Simulation summary

## orthorhombic V₂GeSn (space group Pmm2, no. 25)
GGA-PBEsol results
lowest zone-centre optic mode frequency (negative when imaginary): -136.1 cm-1

## tetragonal Ti₂FeCoRh₂Al₂ (space group P4̄m2, no. 115)
r²SCAN results
V/N: 13 Å3/atom

## tetragonal Rh₄Pt₅Zn(101) surface (space group P4/mmm, no. 123), 10.8 Å thick
HSE results
calculated band-gap energy: 0.0 eV

## monolayer GeS on TaN(100)
r2SCAN+rVV10 results
remark: the sheet didn't stay whole
interface distance d: 2.65 Å
WF of the contact: 3.135 eV
shift of the vacuum level caused by the 2D overlayer: 0.810 eV

## tetragonal PbCd₁₆Zn₁₅Se₃₂ (space group I4̄m2, no. 119)
HSEsol results
net magnetization: 0.0 Bohr magnetons per atom

## BeTe (space group P-3m1)
GLLB-SC results
remark: doubtful
effective mass of electrons: 0.37 mₑ

## orthorhombic MgCdSeS (space group Pmm2, no. 25)
r²SCAN results
⟨ε∞⟩: 6.780
isotropically averaged refractive index n(λ → ∞): 2.604

## glassy GeSe (atomic ratio Ge:Se = 42:58)
r2SCAN+rVV10 results
remark: a learned potential made the glass
density (d): 4.529 g/cc
tensile modulus: 22.251 GPa
mean coordination number (MCN): 2.820
mean nearest-neighbour bond distance: 2.430 Å
formation energy relative to the pure elements: -0.168 eV per atom

## cubic VMnCoGa (space group P4̄3m, no. 215)
r²SCAN results
shear modulus: 96 GPa
tensile modulus: 217 GPa

## hexagonal ZrRuP₂ (space group P6₃/mmc, no. 194)
r2SCAN+rVV10 results
remark: the magnetic order is undecided
net magnetization: 0.0 Bohr magnetons per atom

## monoclinic CdGeAsP (space group Cc, no. 9), arsenic-site oxygen
r2SCAN with HSE06 band edges results
remark: further charges may be stable
PL FWHM (300 K, hole capture, initial charge -1): 0.27 eV

## ZB GaAs, gallium-site magnesium paired with arsenic-site oxygen
HSE results
total magnetisation (charge state 0): 0 μB
total magnetisation (charge state -1): 1 μB
total magnetisation (charge state -2): 0 μB

## monoclinic CuS (space group C2/m, no. 12)
TM results
remark: doubtful: it relaxed to a cell whose proportions differ from the given one's by over 8%
formation energy from the elements: -0.1 eV per atom
measured: CuS (hexagonal, P63/mmc): formation enthalpy = -53 kJ/mol, or -0.275 eV/atom

## orthorhombic SrB₂Se₆ (space group Cmce, no. 64)
r2SCAN+rVV10 results
electron effective mass along the c axis: 0.65 mₑ
a-axis electron effective mass: 0.87 mₑ
electron effective mass along b: 1.7 mₑ

## tetragonal Nb₃Si₂(111)/tetragonal NiF₂(100)
r2SCAN+rVV10 results
minimum interfacial distance: 2.11 Å
interface dipole: -1.62 eV

## tetragonal BeSO₄·4H₂O (space group I4̄c2, no. 120)
r2SCAN+rVV10 results
mean Bader effective charge QB of Be: 1.77 e
mean Bader effective charge QB of H: 0.67 e
mean Bader effective charge QB of S: 4.08 e
mean Bader effective charge QB of O: -1.40 e